| Crystal | Space group | Theory | Result |
|---|---|---|---|
| tetragonal Ag₂HgGeSe₄ | I4̄, tetragonal | HSE06+D3 | unit cell volume 408.2 Å³; number of atoms in the cell 16; volume per atom 25.51 Å³ |
| ferroelectric orthorhombic ZrO₂ | - | rigid-ion Morse (force field) | cell volume V 136.9 Å³; number of atoms in the cell 12 |
| cubic BeCl₂ | Pa3̄, cubic | PBE0 | unit-cell volume 1737 Å³; number of atoms in the cell 72 |
| monoclinic CaAsO₂Br | P2₁/m, monoclinic | r2SCAN | unit cell volume (10 atoms) 189.1 Å³; volume per atom 18.91 Å³ |
| orthorhombic LaTiNO₂ | Pmma, orthorhombic | r2SCAN | unit cell volume (Z = 2) 123.1 Å³; volume per atom 12.31 Å³ |
| tetragonal ordered CdTe₀.₂S₀.₈ | I4̄, tetragonal | r2SCAN | unit cell volume 540.8 Å³; number of atoms in the cell 20 |
| ZrPtPdIn | F-43m | r2SCAN | volume of the conventional unit cell 286.5 Å³; number of atoms in the cell 16; volume per atom 17.91 Å³ |
| Si2C3 | Cm | r2SCAN | cell volume (Z = 4) 193.0 Å³ |
| hexagonal TiNbC₂ | P6̄m2, hexagonal | HSE06 | cell volume V 49.69 Å³; number of formula units Z 1 |
| orthorhombic YbPdSn₂ | Cmcm, orthorhombic | r2SCAN | volume of the conventional unit cell (Z = 4) 362.9 Å³ |
| rhombohedral Ca₇Cd₂₅Al₁₆As₁₆S₃₂ | R3m, rhombohedral | r²SCAN+rVV10 | conventional cell volume (hexagonal axes) 6644 Å³; number of formula units Z 3; volume per atom 23.07 Å³ |
| cubic Mo | Im3̄m, cubic | revTPSS | unit-cell volume 31.07 Å³; number of atoms in the cell 2; volume per atom 15.53 Å³ |
| La3As2P | P-3m1 | HSEsol | volume of the conventional unit cell 169.1 Å³; number of formula units Z 1 |
| Tl3AsS4 | Pnma | AM05 | cell volume V 907.2 Å³; number of atoms in the cell 32 |
| defect chalcopyrite CdIn₂Te₄ | - | HSE06+D3 | volume of the conventional unit cell 469.1 Å³; number of atoms in the cell 14; volume per atom 33.51 Å³ |
| tetragonal VIrPtZn | P4mm, tetragonal | r2SCAN | volume of the conventional unit cell 56.04 Å³; number of atoms in the cell 4 |